First-principles data

CrxMn1−xB4 (x = 0.5) in Pnnm, configurationally random alloy / DFT (r2SCAN) / average volume per atom 7.2 Å³ per atom